Q: What does r2SCAN+rVV10 with independent particles and HSE06's gap, at long wavelengths give for AuPrBaS3 in Cmcm?
A: The long-wave birefringence by independent particles is 0.070 and the long-wave refractive index by independent particles is 2.56.

Task: estimate the r2SCAN with independent particles and HSE06's gap, at long wavelengths result for barium digermanate in Pbam.
Answer: long-wave birefringence by independent particles 0.067 and long-wave refractive index by independent particles 1.93